First-principles data

| formula | symmetry | functional | shear modulus μ [GPa] | E-modulus [GPa] | ν | ρ [g/cm3] | bulk modulus of elasticity [GPa] | universal elastic anisotropy index |
|---|---|---|---|---|---|---|---|---|
| C₁₆H₁₂N₂S₂ | P2₁/m, no. 11 | r2SCAN+rVV10 | 7.2 | 18.6 | 0.29 | 1.59 | 13.9 | 5.8 |